DFT results

Calculations on Cu₂HgSnTeS₃ (Cm) with r2SCAN meta-GGA yield an rms displacement of Cu along the a axis at 298 K of 0.139 Å, an rms displacement of Cu along the b axis at 298 K of 0.137 Å, a root-mean-square displacement of copper along the c axis at 298 K of 0.140 Å, an rms displacement of Hg along the a axis at 298 K of 0.143 Å, an rms displacement of Hg along the b axis at 298 K of 0.169 Å and a root-mean-square displacement of mercury along the c axis at 298 K of 0.139 Å. With r2SCAN meta-GGA, we obtain for V-phase Nb₄Ni₄Si₇ a root-mean-square displacement of niobium along the c axis at 298 K of 0.057 Å, a root-mean-square displacement of niobium perpendicular to the c axis at 298 K of 0.055 Å, a root-mean-square displacement of nickel along the c axis at 298 K of 0.058 Å, a root-mean-square displacement of nickel perpendicular to the c axis at 298 K of 0.068 Å, a root-mean-square displacement of silicon along the c axis at 298 K of 0.075 Å and a root-mean-square displacement of silicon perpendicular to the c axis at 298 K of 0.062 Å. Calculations on SnSeS (P6₃mc) with r2SCAN+rVV10 yield a root-mean-square displacement of tin along the c axis at 298 K of 0.146 Å, a root-mean-square displacement of tin perpendicular to the c axis at 298 K of 0.086 Å, a root-mean-square displacement of selenium along the c axis at 298 K of 0.115 Å, a root-mean-square displacement of selenium perpendicular to the c axis at 298 K of 0.106 Å, a root-mean-square displacement of sulfur along the c axis at 298 K of 0.116 Å and a root-mean-square displacement of sulfur perpendicular to the c axis at 298 K of 0.104 Å. With r2SCAN+U, we obtain for manganous sulfate (Cmcm) an rms displacement of Mn along the a axis at 298 K of 0.106 Å, an rms displacement of Mn along the b axis at 298 K of 0.094 Å, a root-mean-square displacement of manganese along the c axis at 298 K of 0.089 Å, an rms displacement of S along the a axis at 298 K of 0.071 Å, an rms displacement of S along the b axis at 298 K of 0.079 Å and a root-mean-square displacement of sulfur along the c axis at 298 K of 0.088 Å. Calculations on α-lithamide with r2SCAN meta-GGA yield a root-mean-square displacement of lithium along the c axis at 298 K of 0.137 Å, a root-mean-square displacement of lithium perpendicular to the c axis at 298 K of 0.138 Å, a root-mean-square displacement of nitrogen along the c axis at 298 K of 0.128 Å, a root-mean-square displacement of nitrogen perpendicular to the c axis at 298 K of 0.125 Å, a root-mean-square displacement of hydrogen along the c axis at 298 K of 0.243 Å and a root-mean-square displacement of hydrogen perpendicular to the c axis at 298 K of 0.229 Å. Calculations on neodymium chromium sulfide (NdCrS₃) (Pnma) with r2SCAN meta-GGA yield an rms displacement of S along the a axis at 298 K of 0.078 Å, an rms displacement of S along the b axis at 298 K of 0.075 Å and a root-mean-square displacement of sulfur along the c axis at 298 K of 0.076 Å. With r2SCAN meta-GGA, we obtain for monoclinic lanthanum orthotantalate an rms displacement of O along the a axis at 298 K of 0.087 Å, an rms displacement of O along the b axis at 298 K of 0.084 Å and a root-mean-square displacement of oxygen along the c axis at 298 K of 0.081 Å. With r2SCAN+rVV10, we obtain for barium strontium telluride (BaSrTe₂) (P4/mmm) a root-mean-square displacement of barium along the c axis at 298 K of 0.109 Å, a root-mean-square displacement of barium perpendicular to the c axis at 298 K of 0.107 Å, a root-mean-square displacement of strontium along the c axis at 298 K of 0.118 Å, a root-mean-square displacement of strontium perpendicular to the c axis at 298 K of 0.119 Å, a root-mean-square displacement of tellurium along the c axis at 298 K of 0.113 Å and a root-mean-square displacement of tellurium perpendicular to the c axis at 298 K of 0.112 Å. Calculations on Y2HfO5 (Pnma) with r2SCAN meta-GGA yield an rms displacement of O along the a axis at 298 K of 0.081 Å, an rms displacement of O along the b axis at 298 K of 0.076 Å and a root-mean-square displacement of oxygen along the c axis at 298 K of 0.084 Å. Calculations on calcium tin hydride (Ca₃SnH₂) (Cmcm) with r2SCAN meta-GGA yield an rms displacement of H along the a axis at 298 K of 0.151 Å, an rms displacement of H along the b axis at 298 K of 0.158 Å and a root-mean-square displacement of hydrogen along the c axis at 298 K of 0.148 Å. With r2SCAN meta-GGA, we obtain for ScSn₂ intermetallic (I4₁/amd) a root-mean-square displacement of scandium along the c axis at 298 K of 0.092 Å, a root-mean-square displacement of scandium perpendicular to the c axis at 298 K of 0.092 Å, a root-mean-square displacement of tin along the c axis at 298 K of 0.104 Å and a root-mean-square displacement of tin perpendicular to the c axis at 298 K of 0.090 Å. With r2SCAN meta-GGA, we obtain for sodium phosphide (NaP₂) (C2/m) an rms displacement of Na along the a axis at 298 K of 0.152 Å, an rms displacement of Na along the b axis at 298 K of 0.159 Å, a root-mean-square displacement of sodium along the c axis at 298 K of 0.172 Å, an rms displacement of P along the a axis at 298 K of 0.113 Å, an rms displacement of P along the b axis at 298 K of 0.094 Å and a root-mean-square displacement of phosphorus along the c axis at 298 K of 0.136 Å. Calculations on AlSnO(BO₃) (Pnma) with r2SCAN meta-GGA yield an rms displacement of Al along the a axis at 298 K of 0.071 Å, an rms displacement of Al along the b axis at 298 K of 0.056 Å, a root-mean-square displacement of aluminum along the c axis at 298 K of 0.066 Å, an rms displacement of Sn along the a axis at 298 K of 0.080 Å, an rms displacement of Sn along the b axis at 298 K of 0.074 Å and a root-mean-square displacement of tin along the c axis at 298 K of 0.069 Å. Calculations on Sr₃Fe₂O₄Cl₂ (I4/mmm) with r2SCAN+U yield a root-mean-square displacement of chlorine along the c axis at 298 K of 0.105 Å and a root-mean-square displacement of chlorine perpendicular to the c axis at 298 K of 0.110 Å. Calculations on barium manganese arsenide (Ba₂MnAs₂) (Ibam) with r2SCAN+rVV10 yield an rms displacement of As along the a axis at 298 K of 0.115 Å, an rms displacement of As along the b axis at 298 K of 0.106 Å and a root-mean-square displacement of arsenic along the c axis at 298 K of 0.099 Å. Calculations on ZnV2Te2O10 (P-1) with r2SCAN meta-GGA yield an rms displacement of Zn along the a axis at 298 K of 0.089 Å, an rms displacement of Zn along the b axis at 298 K of 0.093 Å, a root-mean-square displacement of zinc along the c axis at 298 K of 0.082 Å, an rms displacement of V along the a axis at 298 K of 0.076 Å, an rms displacement of V along the b axis at 298 K of 0.070 Å and a root-mean-square displacement of vanadium along the c axis at 298 K of 0.072 Å.